Crystal & Space group & Case & Functional & Remark & Result \\
\hline
NaPtCd$_2$ & #225 & - & DFT (r2SCAN) & - & bare Drude plasma energy 7.14 eV; lowest volume plasmon energy E$_p$ 7.93 eV; quasi-static Q$_{LSPR}$ (−ε$_1$/ε$_2$) at 633 nm 1.9; α$_s$ (opaque sample) 25 %; visible transmittance T$_{vis}$ at a film thickness of 10 nm 48 %; average interband dielectric loss factor ε″ over the 800–2500 nm band 27 \\
BaBiO$_2$(NO$_3$) & #8 & - & r2SCAN shifted to the HSE06 gap & - & direct absorption edge (α = 1 μm⁻¹) 3.52 eV; theoretical excess of the optical onset over the energy gap 0.16 eV; direct absorption edge (α = 10 μm⁻¹) 5.21 eV; direct absorption coefficient at 589 nm 0.00 per μm; photovoltaic efficiency limit of a 0.5 μm film from direct optical transitions 1.0 % \\
ZrTaNi$_6$ & #187 & - & DFT (r2SCAN) & - & magnitude of C$_Q$(Ta) 959 MHz; maximum tantalum nuclear quadrupole resonance (NQR) frequency 206 MHz \\
Sr$_2$Ca$_5$ & #15 & - & DFT (r2SCAN) & - & atomic volume 47 Å3/atom \\
V$_2$Ni$_9$Sb & #123 & - & DFT (r2SCAN) & - & magnitude of C$_Q$(Sb) 56.1 MHz; maximum antimony nuclear quadrupole resonance (NQR) frequency 16.8 MHz \\
Cr$_6$CoRh & #200 & periodic 1/1 multilayer & DFT-PBEsol & - & near-Fermi-level density of states (DOS, window half-width ≈ 0.4 eV) 1.369 states/eV per atom; spin polarisation near the Fermi level 0.39 %; largest on-site spin moment 0.672 Bohr magnetons \\
MnPt$_6$Sn & #123 & - & DFT (r2SCAN) & - & magnetization 0.47 T; spin polarization at E$_F$ 9 % \\
NbRhPt$_3$ & #63 & - & DFT (r2SCAN) & - & theoretical bandgap 0.0 eV \\
UTl$_{2}$NaCl$_{6}$ & C2/m, no. 12 & - & r2SCAN+U & - & energy separation between the spin-up and spin-down valence band maxima 2.88 eV; CBM offset between the two spin channels 0.03 eV \\
Ba$_3$YB$_9$O$_{18}$ & #176 & conduction electrons & r2SCAN + SOC & - & S at carrier concentration 1e+18 cm⁻³ and T = 300 K -416 uV/K; S at carrier concentration 1e+19 cm⁻³ and T = 300 K -223 uV/K \\
W$_3$CrMn$_8$ & #156 & - & MACE-MPA-0 (machine-learned potential) & - & formation energy from the elements -0.1 eV per atom \\
MgCdSe$_2$ & #8 & - & r2SCAN+rVV10 and r2SCAN & - & maximum longitudinal piezoelectric coefficient e$_{33}$* 0.28 C m⁻²; longitudinal d$_{max}$ 6.0 pC/N; largest shear component of the piezoelectric strain tensor 10.7 pC/N; abs(d$_h$) 0.1 pC/N; maximum longitudinal piezoelectric voltage coefficient g$_{33}$* 82.6 mV m/N; maximum k_t² 1.3 % \\
europium(II) hydride & #62 & - & DFT (r2SCAN) & - & rms displacement of Eu along the a axis at 298 K 0.094 Å; u$_{rms}$(Eu) along b at 298 K 0.091 Å; u$_{rms}$ of Eu along c at 298 K 0.093 Å; rms displacement of H along the a axis at 298 K 0.165 Å; u$_{rms}$(H) along b at 298 K 0.162 Å; u$_{rms}$ of H along c at 298 K 0.161 Å \\
RbNa$_2$Au$_3$As$_2$ & #166 & - & r2SCAN shifted to the HSE06 gap + SOC & - & ordinary refractive index at 589 nm 3.04; refractive index for 589 nm light polarised parallel to the c-axis 4.37 \\
Mg3Ir3Zn2B & P-62m & - & DFT (r2SCAN) & - & magnitude of C$_Q$(Zn) 36.4 MHz; maximum zinc nuclear quadrupole resonance (NQR) frequency 10.9 MHz; EFG asymmetry (B) 0.00; magnitude of C$_Q$(B) 0.201 MHz; maximum boron nuclear quadrupole resonance (NQR) frequency 0.101 MHz \\
NaTbSi2O6 & P-1 & - & DFT (r2SCAN) & - & Tb 5d orbital occupancy per atom 1.1; barycentre of the filled part of the Tb 5d band referenced to the valence band edge E$_v$ -2.73 eV; Si 3p orbital occupancy per atom 0.9; barycentre of the filled part of the Si 3p band referenced to the valence band edge E$_v$ -4.15 eV; O 2p orbital occupancy per atom 5.1; barycentre of the filled part of the O 2p band referenced to the valence band edge E$_v$ -2.38 eV \\
Ca$_2$ScPd$_2$ & #127 & - & DFT (r2SCAN) & - & bulk modulus B$_0$ 62 GPa \\
IrY$_{4}$SeS$_{2}$ & P2/m, no. 10 & - & DFT (r2SCAN) & - & distance between the nearest yttrium and iridium atoms 2.76 Å; distance between the nearest yttrium and sulfur atoms 2.79 Å; distance between the nearest yttrium and selenium atoms 2.89 Å \\
Ni$_3$Ir$_2$Pt$_2$ & #12 & - & DFT (r2SCAN) & - & plasma frequency 4.61 eV; r.m.s. Fermi speed 3.12 ×10⁵ m/s; ρ$_0$ × λ 8.22 ×10⁻¹⁶ Ω m²; smallest principal plasma frequency 4.14 eV; maximum plasma frequency 4.97 eV; ρλ product along the best axis 7.04 ×10⁻¹⁶ Ω m² \\
amorphous Ge$_{36}$Sb$_{30}$Te$_{34}$ & - & - & r2SCAN+rVV10 & a learned potential made the glass & mass density 5.639 g/cc; tensile modulus 28.588 GPa; CN_avg 3.103; avg. bond length 2.715 Å; energy of formation ΔE$_f$ 0.091 eV per atom \\
InCo$_{2}$Nd(001) & Pmma, no. 51 & - & DFT (r2SCAN) & - & surface energy per unit area 0.7 J/m2 \\
BaNb$_3$Te$_3$ & #11 & - & r2SCAN+rVV10 & - & Te 5p orbital occupancy per atom 4.7; band center ε_5p − E$_F$ of occupied Te states -3.33 eV \\
W$_3$Mn & #65 & - & DFT-PBEsol & - & theoretical bandgap 0.0 eV \\
CaZn$_2$GaAl & #44 & (1 0 0) surface, 10.2 Å thick & hybrid DFT (HSE06) & - & vacuum work function 3.9 eV \\